{"formula": "Zn₃Ga₂Al₂", "sg": "No. 2", "xc": "r2SCAN", "absorption cross section per particle volume (C_abs/V) for a small sphere immersed in water, 400 to 700 nm [μm²/μm³]": 6.1, "absorption cross section per particle volume (C_abs/V) for a small sphere immersed in water, 700 to 1350 nm [μm²/μm³]": 1.7}
{"formula": "CsAlH4", "sg": "F-43m", "xc": "PBEsol", "GH [GPa]": 5.65, "Hill Young's modulus EH [GPa]": 13.95, "stiffness matrix element C11 [GPa]": 21.98, "stiffness matrix element C12 [GPa]": 2.14, "stiffness matrix element C44 [GPa]": 3.80}